Calculations on Zr2FePdBi2 [I-42d] with r²SCAN yield a conduction-band effective mass of 1.10 m_e.